formula; symmetry; functional; bulk modulus K [GPa]
Ti4PN2S; P-6m2; DFT (r2SCAN); 200